First-principles data

[optB86b-vdW] Zn₂In₂S₅ (R3m): theoretical density = 4.34 g/cc, E_compound − E_competing phases = 72 meV per atom
[r2SCAN+rVV10] Cr₂Ge₃O₁₂ (P2₁/c): theoretical density = 5.21 g/cc, E_compound − E_competing phases = 106 meV per atom, cohesive energy = 4.87 eV per atom
[r2SCAN+rVV10] In₀.₇₁Ga₀.₁₆Si₀.₁₃O₁.₅₆₅ glass (remark: a learned potential made the glass): density (d) = 6.093 g/cc, Young's modulus E = 101.072 GPa, average coordination number of the cations = 5.261, mean bond length ⟨d⟩ = 2.064 Å, per-atom formation energy = -1.997 eV per atom
[r2SCAN+rVV10] AlSiLaOxNy glass (Al:Si:La = 61:21:18, O:N = 60:40) (remark: a learned potential made the glass): mass per unit volume = 3.87 g/cc
[r2SCAN] AuInHfF₆ (P-1): theoretical density = 7.77 g/cc, E_compound − E_competing phases = 43 meV per atom, cohesive energy = 5.02 eV per atom, density of states at the Fermi level = 0.05 per eV per atom
[r2SCAN] Cs₂TiTe₃O₁₂ (R-3m): theoretical density = 5.59 g/cc, E_compound − E_competing phases = -104 meV per atom, cohesive energy = 4.33 eV per atom
[r2SCAN] Nb2SeS (Pmm2), 3 + 3 superlattice: theoretical density = 7.363 g/cc, ⟨dNN⟩ = 2.561 Å, a-axis length = 3.364 Å, cell parameter along the b axis = 3.395 Å, c-axis length = 17.58 Å, mean nearest-neighbour (NN) distance of sulfur for a coordination number of 6 = 2.543 Å
[r2SCAN+rVV10] Y₀.₃₆Zr₀.₃₅La₀.₂₉O₁.₆₇₅ glass (remark: a learned potential made the glass): mass per unit volume = 5.61 g/cc
[r2SCAN] Cu₂MoO₅ (C2/m): theoretical density = 4.72 g/cc, E_compound − E_competing phases = 31 meV per atom, cohesive energy = 4.85 eV per atom
[r2SCAN+U+rVV10] CoMoF₇ (P-1): theoretical density = 3.76 g/cc, E_compound − E_competing phases = 55 meV per atom
[r2SCAN] Co₃₁Hf₁₃Mn₅₆ glass (remark: a learned potential made the glass): density (d) = 8.371 g/cc, average atomic coordination = 12.25, mean bond length ⟨d⟩ = 2.722 Å, per-atom formation energy = 0.027 eV per atom
[r2SCAN+rVV10] Hf₀.₆₆Al₀.₂₃Mg₀.₁₁O₁.₇₇₅ glass (remark: a learned potential made the glass): mass per unit volume = 7.92 g/cc
[r2SCAN+rVV10] Hf₀.₃₁Y₀.₂₉Zr₀.₂₆Al₀.₁₄O₁.₇₈₅ glass (remark: a learned potential made the glass): mass per unit volume = 6.41 g/cc
[r2SCAN] Pd₂Hg₅ (P4/mbm): theoretical density = 14.2 g/cc
[r2SCAN] Fe₄CuZn₄ (I4/mmm): theoretical density = 8.07 g/cc
[r2SCAN+rVV10] In₁₀Sb₈Te₈₂ glass: density (d) = 5.778 g/cc, average atomic coordination = 2.710, mean bond length ⟨d⟩ = 2.880 Å, per-atom formation energy = -0.013 eV per atom
[r2SCAN+rVV10] Ge₂₅In₁₃Se₆₂ glass (remark: a learned potential made the glass): density (d) = 4.772 g/cc, Young's modulus E = 24.718 GPa, average atomic coordination = 3.012, mean bond length ⟨d⟩ = 2.513 Å, per-atom formation energy = -0.320 eV per atom
[r2SCAN+rVV10] rock-salt LaSb (Fm-3m): theoretical density = 6.21 g/cc, E_compound − E_competing phases = -270 meV per atom, cohesive energy = 5.03 eV per atom, density of states at the Fermi level = 0.07 per eV per atom [observed: cohesive energy 913 kJ/mol (heats of formation)]
[r2SCAN+U] Ca₈La₈Fe₈Sn₇AsO₄₈ (P1): theoretical density = 5.97 g/cc, E_compound − E_competing phases = 43 meV per atom
[r2SCAN+rVV10] Zn₃Zr₂O₇ (Cmc2₁): theoretical density = 5.96 g/cc, E_compound − E_competing phases = 111 meV per atom, cohesive energy = 5.68 eV per atom
[r2SCAN+rVV10] amorphous Si67Al33 oxynitride with 56% N (remark: a learned potential made the glass): density (d) = 2.939 g/cc, Young's modulus E = 186 GPa, average coordination number of the cations = 4.08, mean bond length ⟨d⟩ = 1.754 Å, per-atom formation energy = -1.91 eV per atom
[r2SCAN+U] inverse spinel CoFe₂O₄ (Imma): theoretical density = 5.26 g/cc, E_compound − E_competing phases = -31 meV per atom [observed: CoFe2O4 (spinel, Fd-3m): density 5.3 g/cm³]
[r2SCAN] Hf₂N₂Te (P4₂/nmc): theoretical density = 8.90 g/cc, E_compound − E_competing phases = -40 meV per atom, cohesive energy = 6.60 eV per atom
[r2SCAN] Pb4ZnS3Se2 (I4mm): theoretical density = 7.236 g/cc, ⟨dNN⟩ = 2.660 Å, a-axis length = 4.222 Å, mean distance d_avg of the 6 nearest atoms from the Zn site = 2.801 Å